formula; symmetry; method; formation energy from the elements [eV per atom]; experiment
hexagonal AlTaN2; P63/mmc, no. 194; DFT (r2SCAN); -1.38; -
pyrite-type NiAs2; Pa-3, no. 205; DFT-PBEsol; -0.27; -
LiBO2; I-42d; DFT (r2SCAN); -2.55; LiBO2 (P21/c): formation enthalpy = -246.7 kcal/mol (298 K)
perovskite SrVO3; -; r²SCAN+U; -2.94; -
NaLi2H3; C2/m; DFT (r2SCAN); -0.37; -
tetragonal AgBI4; I-4, no. 82; DFT (r2SCAN); -0.16; -
monoclinic SrAlH3; P21/m, no. 11; hybrid DFT (HSE06); -0.35; -
Sr2NiRhO6; R-3; r²SCAN+U; -1.91; -
tetragonal RbIO4; I41/a, no. 88; DFT (r2SCAN); -0.79; -
cubic Na2WO4; Fd-3m, no. 227; r²SCAN+rVV10; -2.36; formation enthalpy = -370.2 kcal/mol, or -2.293 eV/atom (298 K)
rhombohedral LiVRe2O6; R3, no. 146; r²SCAN+U; -1.93; -
tetragonal ordered LiBa0.5Ca0.5H3; P4/mmm, no. 123; r²SCAN+rVV10; -0.60; -
orthorhombic V2O3F; Amm2, no. 38; r²SCANh; -2.92; -
monoclinic TaWGa6; C2/m, no. 12; DFT-PBE; -0.01; -
MgPdAl; Pnma; DFT (r2SCAN); -0.64; -
cubic PaAu2Pb; Fm-3m, no. 225; DFT (r2SCAN); -0.33; -